First-principles data

We ran r2SCAN+rVV10 with HSE06 band edges on a substitutional Se impurity at the As site in GeSi₂As₃ [C2/m, #12] (Wyckoff site 4i, x = 0.04, y = 0, z = 0.33) and found that its full width at half maximum of the emission band at room temperature for hole capture at charge 0 is 0.33 eV.

We ran r2SCAN with HSE06 band edges on a native P interstitial in chalcopyrite Ga₂AsP [I-42d, #122] and found that its photoluminescence linewidth at room temperature for recombination of a conduction-band electron with the defect in charge state 0 is 0.28 eV.